Calculated properties

Al₃Mg₄ScB₁₆ (P6/mmm) by DFT-r2SCAN => net moment 0.00 μB/atom
Pt₃ScH (Pm3̄m) by DFT-r2SCAN => net moment 0.00 μB/atom
Y4PuSe5 (Immm) by DFT-r2SCAN => net moment 0.00 μB/atom
Ag₃Ti (I4/mmm) by DFT-HSE06 => net moment 0.25 μB/atom